First-principles data

rhombohedral PAt3 (No. 148) | PET-MAD-S 1.6+D3(BJ) (machine-learned potential) (remark: doubtful: it relaxed to a cell whose proportions differ from the given one's by over 8%) | conventional cell volume (hexagonal axes): 1016 Å³ | number of formula units Z: 6 | volume per atom: 42.33 Å³